First-principles data

r2SCAN predicts that SrPbHf2S5O in Imm2 has a cell volume (Z = 2) of 440.6 Å³.
r2SCAN+rVV10 predicts that tetragonal NaLiN in I4/mmm has a cell volume of 200.0 Å³ and a number of formula units Z of 4.